Computed values

monoclinic FeIr2Cu (No. 12) by r2SCAN meta-GGA → enthalpy of formation -0.03 eV atom⁻¹
monoclinic TlBeGaBr4 (No. 11) by r2SCAN+rVV10 → electron DOS effective mass 0.90 m0, N_C (300 K) 2.1e+19 cm^-3, energy offset of the second conduction band from the first 0.14 eV, effective mass of holes 1.3 m0, hole density-of-states effective mass 1.7 m0, effective density of states in the valence band at room temperature 5.7e+19 cm^-3
cubic ScSn2TaO6 (No. 225) by HSE06 hybrid DFT → crystallographic density D_x 6.996 g/cm3, average nearest-neighbor distance 2.162 Å, cell parameter a 8.098 Å, avg. NN distance at the Sn site (12 neighbors) 2.864 Å
monoclinic GdRuO4 (No. 15) by r2SCAN meta-GGA → enthalpy of formation -2.20 eV atom⁻¹
NaAgHfF6 (P-31c) by r2SCAN meta-GGA → Hf-site V_zz 11.5 ×10²¹ V/m², EFG asymmetry parameter η at the Hf site 0.00, unsigned quadrupole coupling constant (QCC) of Hf 933 MHz, highest ν_NQR(Hf) 200 MHz, F-site V_zz 3.58 ×10²¹ V/m², EFG asymmetry parameter η at the F site 0.58
orthorhombic Bi2OS2 (No. 72) by r2SCAN meta-GGA (remark: without LO-TO splitting) → maximum zone-center phonon frequency (no LO-TO splitting) 445 cm-1
hcp holmium (No. 194), (10-10) facet, Ho-terminated, with Ho beneath by r2SCAN meta-GGA (remark: 4f moments left out) → sphere-integrated magnetisation of the outermost holmium atoms 0.23 μB
orthorhombic HfVCr (No. 74) by r2SCAN meta-GGA → enthalpy of formation 0.03 eV atom⁻¹
t-lanthanum niobate, interstitial La, under the most favorable growth conditions for the defect by r2SCAN with HSE06 band edges → defect formation energy ΔH_D,q (q = +3, E_F = E_V) -5.50 eV, defect formation energy ΔH_D,q (q = +2, E_F = E_V) -2.00 eV
MgPd5Si (P4/mmm) by r2SCAN meta-GGA → enthalpy of formation -0.60 eV atom⁻¹
monoclinic Ag10InSn (No. 12), biaxially strained by +3% in the (001) plane by HSE06 hybrid DFT → volume 18.6 Å³ per atom
Rb2SiTe2S (P-1) by r2SCAN+rVV10 → occupation n_4p per Rb atom 6.0, occupied Rb 4p band centre relative to the VBM -10.79 eV, occupation n_3p per Si atom 2.3, occupation n_5s per Te atom 1.8, occupied Te 5s band centre relative to the VBM -9.85 eV, occupation n_5p per Te atom 4.8